Calculations on Ni4Pd3Pt2 (C2/m) with r²SCAN yield a N(E$_{F}$) of 0.83 per eV per atom.

With r²SCAN, we obtain for PdCu$_{2}$Au$_{9}$ (P4/mmm) an intensity reflection coefficient at 450 nm of 48 %, an intensity reflection coefficient at 550 nm of 56 %, an intensity reflection coefficient at 633 nm of 66 % and an intensity reflection coefficient at 650 nm of 68 %.

Calculations on In on Ga's site next to Zn on Ga's site in zinc-blende GaAs (F-43m) with HSE06 yield a total spin moment for q = -1 of 0 μB.

Calculations on Sr$_{6}$Ag$_{2}$N (P2$_{1}$/c) with r²SCAN yield an unscreened plasma frequency of 2.18 eV, an rms electron group velocity at E$_{F}$ of 3.34 ×10⁵ m/s, a figure of merit ρ$_{0λ}$ of 36.8 ×10⁻¹⁶ Ω m², a minimum unscreened plasma frequency of 2.04 eV, a largest intraband plasma frequency of 2.25 eV and a ρλ product along the best axis of 34.8 ×10⁻¹⁶ Ω m².

With r²SCAN, we obtain for the (111) face of D03 Fe$_{3}$Co (terminated by half a plane of Fe, with Fe and Co beneath) a displacement of surface iron atoms away from the middle of the slab of -0.16 Å.

With BEEF-vdW, we obtain for TaCu$_{2}$ (I4/mmm) a DOS near E$_{F}$ (about ±0.2 eV) of 0.807 states/eV per atom, a ⟨v$_{F}$⟩ of 5.312 10⁵ m/s, a direction-averaged ω$_{p}$ of 6.889 eV, a Drude ħω_p (ab-plane component) of 7.361 eV, a c-axis Drude plasma frequency of 5.830 eV and an orientation-averaged ρλ product of 5.979 10⁻¹⁶ Ω m².

Experiment gives GaS (P63/mmc) a band gap of 2.5 eV. Calculations on GaS (Pnnm) with HSE06 yield a theoretical E$_{g}$ of 2.65 eV.

With r2SCAN+rVV10, we obtain for ordered W$_{0.5}$Mo$_{0.5}$Te$_{0.5}$Se$_{1.5}$ (P$\bar{6}$m2) (at 600 K) a phonon thermal conductivity of 14 W m-1 K-1, a lattice contribution to thermal conductivity in the isotopically pure limit of 14 W m-1 K-1, a κ$_{L}$ at 100 nm grain size of 8.3 W m-1 K-1, a lattice heat diffusivity of 7.4 mm²/s, a volumetric specific heat at constant volume of 1.86 MJ/(m³ K) and a heat-capacity-weighted anharmonic linewidth-to-frequency ratio in percent of 0.68.

With HSE06, we obtain for Au6InBi5 (R32) a formation energy from the elements of -0.06 eV per atom.

With r²SCAN, we obtain for CaNi$_{2}$Cu$_{10}$ (Fmmm) an absolute value of the nuclear quadrupole coupling constant of nickel of 7.30 MHz and a position of the highest-frequency peak in the nickel NQR spectrum of 3.99 MHz.

With r2SCAN+rVV10, we obtain for C$_{7}$H$_{8}$S (P2$_{1}$) (at 6 GPa) a mean atomic volume of 7.9 Å³/atom.

Calculations on the (11$\bar{2}$0) face of Nb$_{4}$InB$_{2}$P (P$\bar{6}$m2) (6.5 Å film) with GGA-PBEsol yield a workfunction of 3.87 eV.

With r2SCAN+rVV10, we obtain for potassium triselenide (Cmc2$_{1}$) a Se–Se nearest-neighbor distance of 2.40 Å and a K–Se nearest-neighbor distance of 3.23 Å.

With HSE06, we obtain for VNi (P2$_{1}$/m) (+0.8% uniaxial strain along [010]) (remark: without LO-TO splitting) an ω$_{max}$(Γ) of 302 1/cm.

Calculations on a neutral Sb-on-Zr antisite (14-fold site) in Zr6IrSb2 (P31m) (27-atom cell) with r²SCAN yield a DOS near E$_{F}$ (about ±0.4 eV) of 0.673 states/eV per atom.

Calculations on Zn$_{3}$SnSe$_{4}$ (I$\bar{4}$2m) with SCAN0 yield a theoretical E$_{g}$ of 2.00 eV.